{"compound": "cubic Pd3In", "space_group": "Fm-3m", "method": "PBEsol", "volume of the unit cell (16 atoms) [Å³]": 251.1}
{"compound": "trigonal BaSrPd2Ga2", "space_group": "P-3m1", "method": "r2SCAN+SOC", "volume of the unit cell [Å³]": 155.5, "number of formula units Z": 1}
{"compound": "Co23Rh24InAs24", "space_group": "Pm", "method": "r2SCAN", "volume of the unit cell (72 atoms) [Å³]": 945.4, "volume per atom [Å³]": 13.13}
{"compound": "rhombohedral BiRuAl2O6", "space_group": "R3", "method": "SevenNet-l3i5 (machine-learned potential)", "volume of the unit cell (hexagonal axes, 30 atoms) [Å³]": 320.3, "volume per atom [Å³]": 10.68}
{"compound": "tetragonal WNi7", "space_group": "I4/mmm", "method": "r2SCAN", "volume of the unit cell [Å³]": 177.0, "number of atoms in the cell": 16, "volume per atom [Å³]": 11.06}
{"compound": "rhombohedral Be6BCl3F12", "space_group": "R3m", "method": "r2SCAN", "volume of the unit cell (hexagonal axes, 66 atoms) [Å³]": 935.9, "volume per atom [Å³]": 14.18}
{"compound": "tetragonal InGaSb2", "space_group": "P4/mmm", "method": "r2SCAN", "volume of the unit cell [Å³]": 104.4, "number of formula units Z": 1}
{"compound": "orthorhombic ordered Hf0.5Zr0.5Si2", "space_group": "Pmma", "method": "MACE-MPA-0 (machine-learned potential)", "volume of the unit cell [Å³]": 197.0, "number of atoms in the cell": 12}
{"compound": "monoclinic Nb3Al8", "space_group": "C2/m", "method": "PBE", "volume of the unit cell [Å³]": 356.5, "number of atoms in the cell": 22}
{"compound": "cubic NaScOsH6", "space_group": "F-43m", "method": "r2SCAN+rVV10+SOC", "volume of the unit cell [Å³]": 306.2, "number of formula units Z": 4}
{"compound": "tetragonal HfTa3SiB3O16", "space_group": "P-4m2", "method": "r2SCAN", "volume of the unit cell [Å³]": 223.7, "number of formula units Z": 1, "volume per atom [Å³]": 9.320}
{"compound": "tetragonal Sr2NiH4", "space_group": "I4/mmm", "method": "SevenNet-l3i5+D3(BJ) (machine-learned potential)", "volume of the unit cell (14 atoms) [Å³]": 193.0, "volume per atom [Å³]": 13.78}
{"compound": "NbCoAl", "space_group": "P-62m", "method": "r2SCAN", "volume of the unit cell (Z = 3) [Å³]": 127.7, "volume per atom [Å³]": 14.19}
{"compound": "tetragonal KAgC2", "space_group": "P4/mmm", "method": "r2SCAN+SOC", "volume of the unit cell (Z = 1) [Å³]": 95.73, "volume per atom [Å³]": 23.93}
{"compound": "Na2Cd2F4BrCl", "space_group": "I4mm", "method": "SevenNet-0 (machine-learned potential)", "volume of the unit cell (20 atoms) [Å³]": 423.0}
{"compound": "tetragonal YTi2Ge2", "space_group": "I4/mmm", "method": "mBEEF", "volume of the unit cell (10 atoms) [Å³]": 190.4}
{"compound": "tetragonal MgZr4Rh5", "space_group": "P4/mmm", "method": "PBEsol", "volume of the unit cell (Z = 1) [Å³]": 168.1, "volume per atom [Å³]": 16.81}
{"compound": "tetragonal Fe2CoAlC", "space_group": "P4/mmm", "method": "MACE-MPA-0 (machine-learned potential)", "volume of the unit cell (Z = 1) [Å³]": 52.35}
{"compound": "Y2Ni2Al", "space_group": "Immm", "method": "r2SCAN+rVV10", "volume of the unit cell (Z = 2) [Å³]": 185.0}
{"compound": "monoclinic Eu2RhTiO6", "space_group": "C2/m", "method": "r2SCAN", "volume of the unit cell (Z = 2) [Å³]": 236.0, "volume per atom [Å³]": 11.80}
{"compound": "tetragonal PaCo2Si2", "space_group": "I4/mmm", "method": "r2SCAN", "volume of the unit cell (Z = 2) [Å³]": 147.1}
{"compound": "triclinic TlMnFeS3", "space_group": "P-1", "method": "r2SCAN", "volume of the unit cell (Z = 2) [Å³]": 276.2}
{"compound": "hexagonal Mn2CSb", "space_group": "P63/mmc", "method": "rev-vdW-DF2", "volume of the unit cell (8 atoms) [Å³]": 104.8}
{"compound": "monoclinic copper indium sulfide", "space_group": "C2/m", "method": "r2SCAN+D3(BJ)", "volume of the unit cell [Å³]": 179.1, "number of formula units Z": 2}